{"formula": "tetragonal SrInAlTe4", "sg": "P4/nbm", "xc": "r2SCAN+rVV10", "average atomic basin volume of strontium from Bader analysis [Å^3]": 21.3, "average atomic basin volume of indium from Bader analysis [Å^3]": 22.6, "average atomic basin volume of aluminum from Bader analysis [Å^3]": 8.1, "average atomic basin volume of tellurium from Bader analysis [Å^3]": 46.6}